HfSi2 (P6222) was studied in PET-OMAD-S (machine-learned potential), where its conventional cell volume (9 atoms) equals 142.3 Å³.

Within DFT-r2SCAN, Lu2S3 (R-3) is found to have a conventional cell volume (hexagonal axes, Z = 6) of 735.8 Å³ and a volume per atom of 24.53 Å³.

Fe3AlSi (Pm-3m) was studied in DFT-PBEsol, where its conventional cell volume equals 70.23 Å³, its number of formula units Z equals 1 and its volume per atom equals 14.05 Å³.

NaLi2Rh3S6 (R-3) was studied in PET-OMat-S (machine-learned potential), where its conventional cell volume (hexagonal axes) equals 604.7 Å³ and its number of atoms in the cell equals 36.

KGaSb4 (Pnma) was studied in DFT-r2SCAN, where its conventional cell volume equals 805.0 Å³, its number of atoms in the cell equals 24 and its volume per atom equals 33.54 Å³.

Within DFT-PBEsol, Pb2SnTiO6 (Fm-3m) is found to have a conventional cell volume of 510.4 Å³ and a number of formula units Z of 4.

Within DFT-r2SCAN, Th3Au (P4/mmm) is found to have a conventional cell volume of 117.3 Å³ and a number of formula units Z of 1.

BaPbZr2O6 (I4mm) was studied in MACE-MPA-0 (machine-learned potential), where its conventional cell volume (20 atoms) equals 306.8 Å³.

Cu3AlGa2Te6 (P31m) was studied in DFT-r2SCAN, where its conventional cell volume (Z = 1) equals 331.0 Å³ and its volume per atom equals 27.58 Å³.

Within DFT-PBEsol, MnHgSSe (P3m1) is found to have a conventional cell volume (4 atoms) of 99.80 Å³.

Within DFT-PBEsol, Ga2In2AsSb3 (R3m) is found to have a conventional cell volume (hexagonal axes, 24 atoms) of 722.1 Å³ and a volume per atom of 30.09 Å³.

Within DFT-r2SCAN, HfV2Si6 (C222) is found to have a conventional cell volume of 246.6 Å³, a number of atoms in the cell of 18 and a volume per atom of 13.70 Å³.